First-principles data

PET-OMAD-S (machine-learned potential) gives WIn$_{6}$O$_{12}$ [R$\bar{3}$] a unit cell volume (hexagonal axes) of 704.4 Å³ and a number of formula units Z of 3. PET-OMat-S (machine-learned potential) gives WNi8 [I4/mmm] a conventional cell volume of 202.4 Å³, a number of atoms in the cell of 18 and a volume per atom of 11.25 Å³. r²SCAN predicts that Mg$_{2}$BiNa$_{3}$O$_{6}$ [C2/m] has a volume of the unit cell (24 atoms) of 276.0 Å³ and a volume per atom of 11.50 Å³. PET-MAD-S 1.6 (machine-learned potential) predicts that B2Al2P3Sb [R3m] has a unit-cell volume (hexagonal axes, 24 atoms) of 420.5 Å³ and a volume per atom of 17.52 Å³. GGA-PBEsol predicts that SbCl$_{3}$ (antimonous chloride) [P6$_{3}$] has a volume of the unit cell (8 atoms) of 236.6 Å³. r²SCAN gives 4H-carborundum a unit-cell volume of 82.59 Å³ and a number of formula units Z of 4. r²SCAN predicts that antiperovskite TlTi$_{3}$C has a unit cell volume of 76.35 Å³ and a number of formula units Z of 1. MS1 gives Ni$_{2}$PdRuGe$_{2}$ [P4mm] a cell volume (6 atoms) of 77.59 Å³. r2SCAN+rVV10 predicts that ZrTiN2Cl2 [P21/m] has a volume of the unit cell of 219.2 Å³ and a number of formula units Z of 2. r2SCAN+rVV10 predicts that Ag$_{2}$NaCsTe$_{2}$ [P$\bar{6}$m2] has a volume of the conventional unit cell of 187.7 Å³ and a number of formula units Z of 1. GGA-PBEsol predicts that η2-CuAl has a unit-cell volume of 272.7 Å³ and a number of formula units Z of 10. optB86b-vdW gives Sc$_{4}$Sb$_{3}$Se [Pm$\bar{3}$m] a cell volume V of 191.0 Å³, a number of formula units Z of 1 and a volume per atom of 23.88 Å³. r²SCAN gives Pd$_{2}$Nd$_{2}$Ca [P4/mbm] a volume of the unit cell (10 atoms) of 259.6 Å³ and a volume per atom of 25.96 Å³. r2SCAN+rVV10 gives Ni$_{3}$Li$_{5}$N$_{3}$ [P$\bar{6}$2m] a unit cell volume (11 atoms) of 123.5 Å³ and a volume per atom of 11.23 Å³. r²SCAN predicts that SnCuF$_{6}$ [P$\bar{1}$] has a conventional cell volume (Z = 1) of 105.0 Å³ and a volume per atom of 13.13 Å³. PBEsol, at 300 K with vibrations, on the crystal relaxed again in that predicts that antifluorite Be2B [Fm-3m] has a unit-cell volume of 96.24 Å³, a number of formula units Z of 4 and a volume per atom of 8.020 Å³. r²SCAN gives Zr4RuB2As [I4/mcm] a volume of the conventional unit cell of 506.6 Å³ and a number of formula units Z of 4. DFT-LDA gives luzonite-type In3GaAs4 [P-43m] a cell volume of 209.9 Å³ and a number of formula units Z of 1. r²SCAN predicts that Fe$_{2}$YSrO$_{5}$ [P4/mmm] has a conventional cell volume (9 atoms) of 110.2 Å³. DFT-LDA gives VLaI$_{5}$O$_{16}$ [P2$_{1}$/c] a volume of the conventional unit cell of 1300 Å³ and a number of formula units Z of 4. GGA-PBEsol predicts that Zn$_{3}$Co$_{2}$Mn [Cmmm] has a cell volume (Z = 2) of 143.8 Å³. r²SCAN predicts that WVScO$_{7}$ [P2$_{1}$3] has a cell volume (Z = 4) of 726.0 Å³ and a volume per atom of 18.15 Å³. r2SCAN+rVV10 predicts that KP [P212121] has a unit-cell volume of 434.1 Å³ and a number of atoms in the cell of 16. r2SCAN+D3(BJ) gives TaI$_{3}$Br [C2/m] a conventional cell volume (20 atoms) of 693.5 Å³.